{"formula": "Na5Cu3Ti4O12", "sg": "C2/m", "xc": "r²SCANh, of the electrons alone, at long wavelengths", "refractive index": 2.183, "birefringence": 0.286}
{"formula": "CuCsPo", "sg": "P4/nmm", "xc": "r²SCAN+D3(BJ)-ATM", "volume [Å³/atom]": 33.7}
{"formula": "ZrHf3SSe7", "sg": "Cm", "xc": "rev-vdW-DF2", "volume [Å³/atom]": 24.6}
{"formula": "NbBiSr2O6", "sg": "C2/m", "case": "lattice fixed to that of Ba2BiNbO6", "xc": "HSE06", "mean distance to the nearest neighbour [Å]": 2.162, "mean distance from the Sr site to its 5 nearest neighbours [Å]": 2.632}
{"formula": "PtZrS2Te2", "sg": "P3m1", "xc": "r²SCAN+rVV10", "elastic constant C44 [GPa]": 7.20, "Poisson's ratio (Hill average)": 0.277}
{"formula": "Ti3MnNi2Ga3", "sg": "P-62m", "xc": "r2SCAN", "magnetisation [T]": 0.065, "spin polarisation at Fermi level [%]": 49}
{"formula": "UCoAs2", "sg": "P4/nmm", "xc": "r2SCAN", "states at the Fermi level per eV per atom of its element (U 6d)": 0.18, "states at the Fermi level per eV per atom of its element (U 5f)": 1.21, "states at the Fermi level per eV per atom of its element (Co 3d)": 0.44, "states at the Fermi level per eV per atom of its element (As 4s)": 0.014, "states at the Fermi level per eV per atom of its element (As 4p)": 0.17}
{"formula": "Fm-3m PbSe(100) on Fm-3m MgSe(100)", "xc": "r²SCAN+rVV10", "work of separation [J/m²]": 0.383, "shortest distance across [Å]": 2.87, "interface dipole [eV]": -0.113}
{"formula": "GeSeS", "sg": "P2_1/c", "xc": "r²SCAN+rVV10", "formation energy [eV/atom]": -0.34}
{"formula": "IrKTeO6", "sg": "Imma", "xc": "r²SCAN shifted to the HSE06 gap", "refractive index at 589 nm (along a)": 4.47, "refractive index at 589 nm (along b)": 2.28, "refractive index at 589 nm (along c)": 2.51}
{"formula": "alpha′-Ga2S3", "sg": "Cc", "case": "H in an interstitial position (H_i)", "xc": "HSE06", "transition level above valence band (+1/-1) [eV]": 2.11, "transition level below conduction band (+1/-1) [eV]": 0.83}
{"formula": "CdSr2Se3", "sg": "Immm", "xc": "r2SCAN", "calculated band gap [eV]": 1.94}
{"formula": "BaIrF6", "sg": "R-3m", "case": "-0.75% biaxial strain in the (11-20) plane", "xc": "r2SCAN", "remark": "doubtful: the cells may be in different spin or electronic states, so their differences needn't come from the stated change", "lowest optical phonon at the zone centre (negative if imaginary) [cm⁻¹]": -49.66}
{"formula": "PaBi3Tl3S8", "sg": "R-3m", "xc": "r²SCAN+rVV10", "field gradient Vzz (Tl) [×10²¹ V/m²]": -6.98, "field gradient's asymmetry (Tl)": 0.62, "field gradient Vzz (Bi) [×10²¹ V/m²]": -8.04, "field gradient's asymmetry (Bi)": 0.73, "quadrupole coupling size (Bi) [MHz]": 82.0, "highest NQR line (Bi) [MHz]": 13.1}
{"formula": "Zr2La2Se7", "sg": "Fd-3m", "xc": "SevenNet-l3i5 (machine-learned potential)", "remark": "without LO-TO splitting", "highest zone-center phonon [cm-1]": 229}
{"formula": "BaMn3Fe3O11", "sg": "Cmcm", "xc": "r²SCAN+U", "elastic constant (C44) [GPa]": 85.4, "elastic constant (C55) [GPa]": 77.4, "elastic constant (C66) [GPa]": 91.9}